Formula  Space group  Functional  Total magnetic moment per formula unit [μB]
Li2In3Ge3  Imm2  PBEsol  0.00
V5Ti3O16  Cm  r2SCAN+U  5.00
Rh7Y4Ge6  I4/mmm  r2SCAN  0.00
PdCo2Se4  C2/m  r2SCAN  0.00